Computed values

According to r²SCAN, MgRh₂B [No. 51] has a hyperbolic window width of 0.00 eV and an average interband contribution to Im(ε) in the 800–2500 nm range of 24.